DFT-r2SCAN gives Sr2CrRuO6 [P4/mmm] a cell volume V (10 atoms) of 117.3 Å³.
WC predicts that SnPbSi2 [P3m1] has a volume of the unit cell (4 atoms) of 114.7 Å³ and a volume per atom of 28.66 Å³.
DFT-r2SCAN gives SrAl2As2 [P63/mmc] a unit cell volume (Z = 2) of 247.8 Å³ and a volume per atom of 24.78 Å³.
MACE-MPA-0 (machine-learned potential) predicts that HfGeSiTe6 [P2] has a cell volume V (Z = 1) of 491.6 Å³.
PET-MAD-S 1.6 (machine-learned potential) gives Al4NP3 [Amm2] a cell volume of 281.8 Å³ and a number of atoms in the cell of 16.
DFT-r2SCAN predicts that Co4P [P213] has a unit cell volume of 211.6 Å³ and a number of formula units Z of 4.
DFT-r2SCAN gives Lu2ZnO4 [Fd-3m] a cell volume V of 751.0 Å³ and a number of atoms in the cell of 56.
r²SCAN+U predicts that V3F10 [Pmma] has a unit cell volume (Z = 2) of 335.4 Å³.
PET-OMat-S (machine-learned potential) predicts that ordered In0.4Al0.2Ga0.4P0.8As0.2 [Cm] has a volume of the conventional unit cell of 469.2 Å³ and a number of atoms in the cell of 20.
DFT-r2SCAN predicts that La2Rh2Zn [C2/c] has a cell volume V of 440.0 Å³, a number of formula units Z of 4 and a volume per atom of 22.00 Å³.
DFT-HSE06 gives Mg2ZnO3 [C2/m] a cell volume V (24 atoms) of 226.4 Å³.
r²SCAN+rVV10 gives PdBi4I2 [I4/mcm] a cell volume V of 968.2 Å³ and a number of formula units Z of 4.
DFT-r2SCAN predicts that Pd5Pb8 [Pm-3m] has a unit cell volume (Z = 1) of 315.0 Å³.
DFT-PBE predicts that scheelite-type HfSiO4 [I41/a] has a unit cell volume (24 atoms) of 238.9 Å³.
r²SCAN+rVV10 predicts that BaScTe3 [Pnma] has a cell volume V (20 atoms) of 661.4 Å³ and a volume per atom of 33.07 Å³.
r²SCAN+U+rVV10 predicts that Sr2CrCl6 [P21/c] has a volume of the conventional unit cell of 448.6 Å³, a number of atoms in the cell of 18 and a volume per atom of 24.92 Å³.
r²SCAN+rVV10 predicts that K4HBr3 [Pm-3m] has a volume of the conventional unit cell (Z = 1) of 267.3 Å³.
DFT-r2SCAN gives ZnIn6SiN8 [P-42m] a unit cell volume (16 atoms) of 226.5 Å³.
DFT-r2SCAN gives NbCoGe [P4/nmm] a unit cell volume (Z = 2) of 84.66 Å³.
DFT-PBE predicts that lead titanium oxide [Amm2] has a conventional cell volume (10 atoms) of 130.4 Å³.
DFT-r2SCAN gives KAu4In6 [P-6m2] a volume of the unit cell (11 atoms) of 256.1 Å³.
SevenNet-l3i5 (machine-learned potential) gives double perovskite barium nickel tungstate a cell volume V of 551.6 Å³ and a number of formula units Z of 4.
DFT-PBEsol gives Y4ZnGe3 [P4/mmm] a volume of the conventional unit cell of 173.4 Å³ and a number of formula units Z of 1.
r²SCAN+U gives Li2MnO2F [C2/m] a unit-cell volume of 213.1 Å³, a number of atoms in the cell of 24 and a volume per atom of 8.880 Å³.
DFT-PBEsol gives CsRbTlInO4 [P2/m] a unit cell volume (8 atoms) of 133.1 Å³.
DFT-HSE06 predicts that Pb3GeSn2 [P3m1] has a unit cell volume (Z = 1) of 217.3 Å³ and a volume per atom of 36.22 Å³.
DFT-r2SCAN gives SC16 GaAs [Pa-3] a conventional cell volume of 337.3 Å³ and a number of formula units Z of 8.
DFT-PBEsol gives B2 PdCu [Pm-3m] a cell volume of 25.99 Å³ and a number of atoms in the cell of 2.
MACE-MPA-0 (machine-learned potential) predicts that cuprous nitride [Pm-3m] has a unit-cell volume of 55.56 Å³ and a number of atoms in the cell of 4.
r²SCAN+rVV10 gives Sr3CaSiI4 [C2/m] a volume of the conventional unit cell of 1431 Å³ and a number of atoms in the cell of 36.
MACE-MPA-0 (machine-learned potential) predicts that CuAu-I ordered GaInAs2 has a unit cell volume of 107.1 Å³, a number of formula units Z of 1 and a volume per atom of 26.78 Å³.
r²SCAN+rVV10 predicts that Y6MnBr10 [P-1] has a conventional cell volume (Z = 1) of 518.7 Å³.